{"formula": "cubic perovskite strontium germanate", "xc": "r2SCAN", "volume of the conventional unit cell [Å³]": 55.20, "number of atoms in the cell": 5}
{"formula": "Rb2PtTe2", "sg": "Immm, no. 71", "xc": "r2SCAN", "cell volume (Z = 2) [Å³]": 353.8}
{"formula": "RbZnAuS2", "sg": "Cccm, no. 66", "xc": "r2SCAN", "unit cell volume [Å³]": 504.0, "number of atoms in the cell": 20}
{"formula": "HfTi3O8", "sg": "C2/m, no. 12", "xc": "CHGNet 0.3.0 (machine-learned potential)", "unit-cell volume [Å³]": 267.8, "number of formula units Z": 2}
{"formula": "MnRuIrGe", "sg": "F-43m", "xc": "PET-OMat-S (machine-learned potential)", "conventional cell volume [Å³]": 222.6, "number of atoms in the cell": 16}
{"formula": "VSiSe", "sg": "P4/nmm, no. 129", "xc": "LDA", "conventional cell volume (6 atoms) [Å³]": 93.86, "volume per atom [Å³]": 15.64}
{"formula": "AlSiAs", "sg": "Cm", "xc": "PET-OMAD-S (machine-learned potential)", "conventional cell volume (12 atoms) [Å³]": 264.5, "volume per atom [Å³]": 22.04}
{"formula": "HfCo2SiC", "sg": "Cmcm, no. 63", "xc": "r2SCAN", "unit cell volume [Å³]": 236.6, "number of atoms in the cell": 20}
{"formula": "ScCu4Cd", "sg": "F-43m, no. 216", "xc": "LDA", "cell volume [Å³]": 323.6, "number of formula units Z": 4}
{"formula": "Pb4HgS3Se2", "sg": "I4mm, no. 107", "xc": "r2SCAN", "volume of the conventional unit cell (20 atoms) [Å³]": 535.2}
{"formula": "titanium dichloride (TiCl2)", "sg": "Fmm2, no. 42", "xc": "HSE06+D3", "unit-cell volume (12 atoms) [Å³]": 229.9}
{"formula": "SrAuSb", "sg": "P-6m2, no. 187", "xc": "PBEsol", "conventional cell volume (9 atoms) [Å³]": 246.3}
{"formula": "MgCd3Te2S2", "sg": "Fmm2, no. 42", "xc": "OFR2", "cell volume V [Å³]": 918.5, "number of formula units Z": 4, "volume per atom [Å³]": 28.70}
{"formula": "rhombohedral antimony", "xc": "AM05", "volume of the unit cell (hexagonal axes, 6 atoms) [Å³]": 180.9}
{"formula": "PdCuAl3", "sg": "Cmc2_1, no. 36", "xc": "r2SCAN", "volume of the conventional unit cell (Z = 4) [Å³]": 284.4}
{"formula": "HfNbTiN3", "sg": "P312, no. 149", "xc": "optB86b-vdW", "volume of the unit cell [Å³]": 132.0, "number of formula units Z": 2, "volume per atom [Å³]": 11.00}